Task: estimate the GGA-PBEsol result for InGa$_5$Sb$_6$ in P3m1, trigonal (ε$_{biax}$ = -3% in the (10$\bar{1}$0) plane).
Answer: lowest optical phonon at the zone centre (negative if imaginary) 22.06 cm⁻¹

Task: estimate the GGA-PBEsol result for Co$_2$PtNiAlSi in I2$_1$2$_1$2$_1$, orthorhombic (ε$_{biax}$ = -1.5% in the (100) plane).
Answer: lowest optical phonon at the zone centre (negative if imaginary) 85.99 cm⁻¹

Q: What does SevenNet-0 (machine-learned potential) give for ScTiP$_2$ in P4/mmm, tetragonal?
A: The lowest optical phonon at the zone centre (negative if imaginary) is 77.21 cm⁻¹.

Q: What does rVV10 give for carbon dioxide in P4$_2$/mnm, tetragonal (at p = 2 GPa)?
A: The lowest optical phonon at the zone centre (negative if imaginary) is 127.3 cm⁻¹.

Q: What does GGA-PBEsol give for Tl2LiAgBr2Cl2 in Pmm2?
A: The lowest optical phonon at the zone centre (negative if imaginary) is -30.89 cm⁻¹, the onset of strong absorption (10 per μm) is 3.043 eV, the reflectance at 589 nm is 17.75 %, the refractive index at 589 nm is 2.456, the extinction coefficient at 589 nm is 0.000 and the refractive index at 193 nm is 1.696.

Task: estimate the PET-OMat-S (machine-learned potential) result for LaPtCu4 in F-43m.
Answer: lowest optical phonon at the zone centre (negative if imaginary) 60.67 cm⁻¹

Q: What does PET-OMat-S (machine-learned potential) give for PdZnIn$_4$ in P4/mmm, tetragonal?
A: The lowest optical phonon at the zone centre (negative if imaginary) is 64.43 cm⁻¹.

Q: What does r2SCAN meta-GGA give for ordered Ga$_{0.75}$Al$_{0.25}$As$_{0.5}$Sb$_{0.5}$ in Pmm2, orthorhombic (ε$_{biax}$ = +1.6% in the (100) plane)?
A: The lowest optical phonon at the zone centre (negative if imaginary) is 54.89 cm⁻¹.

Task: estimate the vdW-DF2 result for indium mononitride in P$\bar{6}$m2, hexagonal.
Answer: lowest optical phonon at the zone centre (negative if imaginary) -64.10 cm⁻¹

Task: estimate the r2SCAN meta-GGA result for ordered Hf$_{0.2}$Zr$_{0.8}$ in Immm, orthorhombic ((010) in-plane biaxial strain of +2%, no out-of-plane cell relaxation).
Answer: lowest optical phonon at the zone centre (negative if imaginary) 68.28 cm⁻¹

Q: What does r2SCAN meta-GGA give for Hf2PbC in P63/mmc?
A: The lowest optical phonon at the zone centre (negative if imaginary) is 44.74 cm⁻¹.

Q: What does r2SCAN meta-GGA give for Mg2C3 in C2/m (+3.6% uniaxial strain along [001], other dimensions held)?
A: The lowest optical phonon at the zone centre (negative if imaginary) is 230.7 cm⁻¹.

Q: What does PET-OMAD-S (machine-learned potential) give for ordered RhBiSe$_{0.75}$S$_{0.25}$ in R3, rhombohedral (+0.8% axial strain in the [11$\bar{2}$0] direction)?
A: The lowest optical phonon at the zone centre (negative if imaginary) is 71.27 cm⁻¹.

Q: What does SevenNet-0 (machine-learned potential) give for MgRuO$_4$ in Pnc2, orthorhombic ((001) in-plane biaxial strain of +1.6%, no out-of-plane cell relaxation)?
A: The lowest optical phonon at the zone centre (negative if imaginary) is 122.2 cm⁻¹.

Q: What does HSE06 hybrid DFT give for Ta$_2$AlC MAX phase in P6$_3$/mmc, hexagonal?
A: The lowest optical phonon at the zone centre (negative if imaginary) is 65.89 cm⁻¹.

Task: estimate the r2SCAN meta-GGA result for Y$_3$Sc$_2$AlN$_6$ in P3m1, trigonal.
Answer: lowest optical phonon at the zone centre (negative if imaginary) 87.44 cm⁻¹

Task: estimate the PBEsol+D3(BJ) result for BTeF in Amm2 (remark: doubtful: it relaxed to a cell whose proportions differ from the given one's by over 8%).
Answer: lowest optical phonon at the zone centre (negative if imaginary) 65.56 cm⁻¹

Task: estimate the rVV10 result for TiHfPtSe$_6$ in P312, trigonal.
Answer: lowest optical phonon at the zone centre (negative if imaginary) -46.97 cm⁻¹

Q: What does GGA-PBEsol give for NaScCdF6 in P3?
A: The lowest optical phonon at the zone centre (negative if imaginary) is 37.95 cm⁻¹.

Q: What does GGA-PBEsol give for AlB2-type scandium diboride?
A: The lowest optical phonon at the zone centre (negative if imaginary) is 427.4 cm⁻¹.

Task: estimate the HSE06 hybrid DFT result for Zr$_3$Nb$_3$N$_4$ in R32, rhombohedral.
Answer: lowest optical phonon at the zone centre (negative if imaginary) 160.4 cm⁻¹

Q: What does r2SCAN meta-GGA give for CsCdBi in P4/nmm, tetragonal?
A: The lowest optical phonon at the zone centre (negative if imaginary) is 12.82 cm⁻¹.

Q: What does PET-OMat-S (machine-learned potential) give for Li$_4$SrSb$_2$ in R$\bar{3}$m, rhombohedral?
A: The lowest optical phonon at the zone centre (negative if imaginary) is 61.65 cm⁻¹.

Task: estimate the r2SCAN meta-GGA result for Li2TlAsI6 in R-3 (+2% uniaxial strain along [0001], other dimensions held).
Answer: lowest optical phonon at the zone centre (negative if imaginary) 27.81 cm⁻¹, mean electronic relative permittivity 5.144 and long-wavelength refractive index (mean over directions) 2.268

Q: What does GGA-PBEsol give for zinc-blende gallium(III) antimonide (ε$_{biax}$ = +2.4% in the (111) plane)?
A: The lowest optical phonon at the zone centre (negative if imaginary) is 205.7 cm⁻¹, the mean lattice thermal conductivity at 300 K is 25.31 W/(m K), the lattice thermal conductivity across the c axis at 300 K is 24.49 W/(m K), the lattice thermal conductivity along the c axis at 300 K is 26.95 W/(m K) and the mean lattice thermal conductivity at 300 K with a single isotope of each element is 25.84 W/(m K).
Experimentally, unstrained GaSb (F-43m) has a thermal conductivity of 32 W/(m K). Experimentally, unstrained GaSb (zincblende, F-43m) has a thermal conductivity of 33 W/(m K) (298 K) and a thermal conductivity of 0.35 W/(cm K), or 35 W/(m K) (300 K).

Task: estimate the optPBE-vdW result for PdAl$_2$ in Fm$\bar{3}$m, cubic.
Answer: lowest optical phonon at the zone centre (negative if imaginary) 228.3 cm⁻¹

Q: What does HSE12s give for AgBiF$_4$ in I4$_1$/amd, tetragonal?
A: The lowest optical phonon at the zone centre (negative if imaginary) is -67.57 cm⁻¹.

Q: What does HSE06 hybrid DFT give for SrMgSb in I4/mmm, tetragonal (at the lattice parameters of CaMgSb)?
A: The lowest optical phonon at the zone centre (negative if imaginary) is 70.84 cm⁻¹.

Task: estimate the SevenNet-l3i5 (machine-learned potential) result for HfAu2 in I4/mmm.
Answer: lowest optical phonon at the zone centre (negative if imaginary) 85.05 cm⁻¹

Task: estimate the GGA-PBEsol result for SrVP$_2$O$_8$ in C2/m, monoclinic.
Answer: lowest optical phonon at the zone centre (negative if imaginary) 27.92 cm⁻¹

Task: estimate the MACE-MPA-0 (machine-learned potential) result for Ti3In2Al in P4/mmm.
Answer: lowest optical phonon at the zone centre (negative if imaginary) 73.34 cm⁻¹

Task: estimate the PET-OMat-S (machine-learned potential) result for TaAg$_2$Cu in P4/mmm, tetragonal.
Answer: lowest optical phonon at the zone centre (negative if imaginary) 87.03 cm⁻¹